DFT results

| Formula | Space group | Theory | Result |
|---|---|---|---|
| MgRh2Al | #123 | DFT (r2SCAN) | elastic stiffness constant C11 310 GPa; elastic stiffness constant C12 98.4 GPa; elastic stiffness constant C13 108 GPa; elastic stiffness constant C33 300 GPa; elastic stiffness constant C44 101 GPa; elastic stiffness constant C66 94.1 GPa |
| ordered In0.5Ga0.5 | #11 | DFT (r2SCAN) | elastic stiffness constant C44 5.2 GPa; elastic stiffness constant C55 23.2 GPa; elastic stiffness constant C66 19.8 GPa; elastic stiffness constant C15 -3.5 GPa; elastic stiffness constant C25 2.5 GPa; elastic stiffness constant C35 3.1 GPa |
| Cu2AuF6 | P-1 | DFT (r2SCAN) | elastic stiffness constant C45 5.4 GPa; elastic stiffness constant C46 1.8 GPa; elastic stiffness constant C56 2.8 GPa |
| CaLa5Y6 | #12 | DFT (r2SCAN) | elastic stiffness constant C46 9.8 GPa |
| C24H42As2Cl2Pt | P-1 | r2SCAN+rVV10 | elastic stiffness constant C45 0.8 GPa; elastic stiffness constant C46 0.7 GPa; elastic stiffness constant C56 -0.8 GPa |
| BaAlSn | #194 | DFT (r2SCAN) | elastic stiffness constant C11 93.5 GPa; elastic stiffness constant C12 26.5 GPa; elastic stiffness constant C13 21.7 GPa; elastic stiffness constant C33 51.0 GPa; elastic stiffness constant C44 31.9 GPa |
| VW5Mo4 | #123 | DFT (r2SCAN) | elastic stiffness constant C11 515 GPa; elastic stiffness constant C12 177 GPa; elastic stiffness constant C13 178 GPa; elastic stiffness constant C33 517 GPa; elastic stiffness constant C44 113 GPa; elastic stiffness constant C66 119 GPa |
| Sr2Pd3Ga4Al | #115 | DFT (r2SCAN) | elastic stiffness constant C11 111 GPa; elastic stiffness constant C12 48.3 GPa; elastic stiffness constant C13 76.1 GPa; elastic stiffness constant C33 107 GPa; elastic stiffness constant C44 30.7 GPa; elastic stiffness constant C66 17.6 GPa |
| MgZr4N5 | #87 | DFT (r2SCAN) | elastic stiffness constant C11 478 GPa; elastic stiffness constant C12 126 GPa; elastic stiffness constant C13 115 GPa; elastic stiffness constant C33 522 GPa; elastic stiffness constant C44 152 GPa; elastic stiffness constant C66 165 GPa |
| BOS | #1 | r2SCAN+rVV10 | elastic stiffness constant C11 384 GPa; elastic stiffness constant C12 16.6 GPa; elastic stiffness constant C13 11.1 GPa; elastic stiffness constant C22 15.6 GPa; elastic stiffness constant C23 16.0 GPa; elastic stiffness constant C33 22.5 GPa |
| PtF5 | #15 | r2SCAN+rVV10 | elastic stiffness constant C11 40.2 GPa; elastic stiffness constant C12 11.3 GPa; elastic stiffness constant C13 25.0 GPa; elastic stiffness constant C22 39.0 GPa; elastic stiffness constant C23 14.5 GPa; elastic stiffness constant C33 121 GPa |
| CaVO(AsO4) | #4 | DFT (r2SCAN) | elastic stiffness constant C46 -1.2 GPa |
| BaYZn4 | #191 | DFT (r2SCAN) | elastic stiffness constant C11 98.3 GPa; elastic stiffness constant C12 41.3 GPa; elastic stiffness constant C13 19.0 GPa; elastic stiffness constant C33 81.0 GPa; elastic stiffness constant C44 0.2 GPa |
| Cu5Au4Al | P-1 | DFT (r2SCAN) | elastic stiffness constant C44 41.5 GPa; elastic stiffness constant C55 41.9 GPa; elastic stiffness constant C66 32.2 GPa; elastic stiffness constant C14 15.0 GPa; elastic stiffness constant C15 11.6 GPa; elastic stiffness constant C16 -13.5 GPa |
| Fe3ZnN | #166 | DFT (r2SCAN) | elastic stiffness constant C11 296 GPa; elastic stiffness constant C12 128 GPa; elastic stiffness constant C13 107 GPa; elastic stiffness constant C33 243 GPa; elastic stiffness constant C44 70.2 GPa; elastic stiffness constant C14 9.8 GPa |
| BaZr(AsO4)2 | #147 | DFT (r2SCAN) | elastic stiffness constant C11 64.2 GPa; elastic stiffness constant C12 -0.3 GPa; elastic stiffness constant C13 29.7 GPa; elastic stiffness constant C33 69.7 GPa; elastic stiffness constant C44 35.4 GPa; elastic stiffness constant C14 5.9 GPa |
| CaLaMg2 | #225 | DFT (r2SCAN) | elastic stiffness constant C11 43.3 GPa; elastic stiffness constant C12 24.7 GPa; elastic stiffness constant C44 30.9 GPa |
| PtAu6In | #38 | DFT (r2SCAN) | elastic stiffness constant C11 191 GPa; elastic stiffness constant C12 127 GPa; elastic stiffness constant C13 126 GPa; elastic stiffness constant C22 175 GPa; elastic stiffness constant C23 152 GPa; elastic stiffness constant C33 206 GPa |
| Ca2LaMoO6 | #2 | r2SCAN+U | elastic stiffness constant C45 1.1 GPa; elastic stiffness constant C46 -8.4 GPa; elastic stiffness constant C56 0.5 GPa |
| C13H11BrN2O | #2 | r2SCAN+rVV10 | elastic stiffness constant C44 4.3 GPa; elastic stiffness constant C55 3.5 GPa; elastic stiffness constant C66 7.2 GPa; elastic stiffness constant C14 0.5 GPa; elastic stiffness constant C15 1.1 GPa; elastic stiffness constant C16 -0.4 GPa |
| Zr3VRu4 | #123 | DFT (r2SCAN) | elastic stiffness constant C11 347 GPa; elastic stiffness constant C12 118 GPa; elastic stiffness constant C13 128 GPa; elastic stiffness constant C33 362 GPa; elastic stiffness constant C44 71.3 GPa; elastic stiffness constant C66 66.7 GPa |
| ZnBeTe2 | #8 | r2SCAN+rVV10 | elastic stiffness constant C46 7.6 GPa |
| Heusler Ru2HfAl | - | DFT (r2SCAN) | elastic stiffness constant C11 343 GPa; elastic stiffness constant C12 145 GPa; elastic stiffness constant C44 81.2 GPa |
| Ba3Ga3N5 | P-1 | DFT (r2SCAN) | elastic stiffness constant C44 54.5 GPa; elastic stiffness constant C55 39.8 GPa; elastic stiffness constant C66 30.9 GPa; elastic stiffness constant C14 -9.8 GPa; elastic stiffness constant C15 7.8 GPa; elastic stiffness constant C16 -3.5 GPa |